[r²SCAN+rVV10] Cs2NiTe2 (space group Immm): energy above hull = 59 meV/atom, cohesive energy = 3.12 eV/atom, density = 5.33 g/cm³, formation energy with spin-orbit coupling = -0.819 eV/atom